Calculated properties

| compound | space group | system | method | remark | result |
|---|---|---|---|---|---|
| film of AlN(10-10) on Al₄CO₄(110) | - | - | r2SCAN+rVV10 | - | work of separation 1.70 J/m²; shortest distance across 1.85 Å; interface dipole -0.573 eV |
| Al₃In₄P₆Sb | R3m, #160 | - | HSE06 | - | calculated band gap 1.17 eV |
| amorphous B₀.₄₅Si₀.₃₂Zr₀.₂₃O₁.₂₉N₀.₃₂ | - | - | r2SCAN+rVV10 | a learned potential made the glass | electronic dielectric constant 3.14; static dielectric constant 8.21 |
| Fe₄ErSi₂ | Pnnm, #58 | (130) slab | r²SCAN | - | surface energy 1.96 J/m² |